Simulation summary

compound  space group  method  Hill shear modulus [GPa]  VRH-averaged elastic modulus E [GPa]  elastic stiffness constant C11 [GPa]  elastic stiffness constant C12 [GPa]  elastic stiffness constant C13 [GPa]  elastic stiffness constant C33 [GPa]
wurtzite SiGe  P63mc  GFN1-xTB (tight binding)  38.17  98.03  133.3  52.18  39.82  150.7
CdTl4Sb4S  R3m  PBEsol  14.17  37.81  60.07  29.72  24.84  63.66